DFT results

## C7H9ClN4O2 [P-1, #2]
r2SCAN+rVV10 shifted to the HSE06 gap results
refractive index at 589 nm for light polarized at 36° to b: 1.54
n(589 nm) at 39° from the a axis: 1.92
n(589 nm) at 32° from c: 2.42

## silver aluminum telluride AgAlTe2 [Pmc21, #26]
r²SCAN results
net magnetic moment μ: 0.00 μB/atom

## strontium cobalt zirconium nitride SrCoZr2N4 [Cmcm, #63]
r²SCAN results
elastic shear modulus: 102 GPa
Young's modulus: 256 GPa
Poisson's coefficient ν: 0.25
mass density: 6.16 g/cm³
bulk modulus: 171 GPa
Ranganathan–Ostoja-Starzewski anisotropy index: 0.14

## intermetallic Pd2PtAu6 [C2/m, #12]
r²SCAN results
avg. Bader vol. (Pd): 15.5 Å3
avg. Bader vol. (Pt): 17.3 Å3
avg. Bader vol. (Au): 17.2 Å3

## intermetallic NiCu2Ga8 [C2/m, #12]
r²SCAN results
Ni 3d projected DOS at the Fermi level (states/eV per Ni atom): 0.42
Cu 3d projected DOS at the Fermi level (states/eV per Cu atom): 0.11
Ga 4s projected DOS at the Fermi level (states/eV per Ga atom): 0.11
Ga 4p projected DOS at the Fermi level (states/eV per Ga atom): 0.25

## strontium copper oxide Sr2Cu3O5 [Cmmm, #65]
r²SCAN results
cell volume per atom: 13.2 Å³ per atom

## lanthanum niobium oxide LaNb3O9 [P21/m, #11]
r²SCAN results
remark: has imaginary modes
high-frequency dielectric constant: 5.53
refractive index (RI): 2.35
n_max − n_min: 0.183
reflectance in the transparent region below the gap: 0.163
electronic polarisability: 24.5 Å³ per formula unit
highest polar longitudinal optical phonon frequency: 927 cm^-1

## rhenium boride ReB2 [P63/mmc, #194]
HISS results
calculated energy gap: 0.00 eV

## Sr2Pt2Al [Immm]
r²SCAN results
average net Bader charge per Sr atom: 1.33 e
average net Bader charge per Pt atom: -1.98 e
average net Bader charge per Al atom: 1.30 e

## Tl3GeTe3 [P-1]
r2SCAN+rVV10 results
cell volume per atom: 33.8 Å³ per atom

## RuCoPtPd [Pmmm]
PBEsol+DMFT results
calculated energy gap: 0.00 eV

## bismuth vanadium oxide Bi4V2O11 [P-1, #2], vanadium monovacancy (v_V), in the growth that favours it most
r2SCAN with HSE06 band edges results
defect formation energy at the valence band maximum (q = +1): 3.12 eV
defect formation energy at the valence band maximum (q = 0): 3.93 eV
defect formation energy at the valence band maximum (q = -1): 5.25 eV
defect formation energy at the valence band maximum (q = -2): 6.64 eV
defect formation energy at the valence band maximum (q = -4): 10.61 eV
defect formation energy at the valence band maximum (q = -5): 11.73 eV

## niobium nickel phosphide Nb2Ni12P7 [P-6, #174]
r²SCAN results
R at λ = 450 nm: 46 %
R at λ = 550 nm: 48 %
R at λ = 633 nm: 52 %
R at λ = 650 nm: 53 %

## BaMg2Au2Ga2 [R-3m]
r²SCAN results
calculated energy gap: 0.00 eV

## cobalt copper germanide Co2CuGe2 [Pmma, #51], (211) face
r²SCAN results
E_surf: 1.58 J/m²

## Pnnm PtO2(110) on Pnnm RuAs2(101)
r2SCAN+rVV10 with HSE06 band edges results
ΔE_v (film relative to the substrate): -0.77 eV
ΔE_c (film relative to the substrate): 0.34 eV